Computed values

Crystal  Space group  Method  Remark  Heat of formation [eV per atom]
N<sub>6</sub>Ta<sub>2</sub>TiW<sub>3</sub>  P3m1  WC  doubtful: it includes the strain energy of another functional's geometry  -1.11